crystal	symmetry	method	cell volume [Å³]	number of atoms in the cell	volume per atom [Å³]
Y2FeC	Immm	PBEsol	160.6	8	20.07
orthorhombic Cs2MnGeCl6	Amm2	HSE06+D3	557.0	20	27.85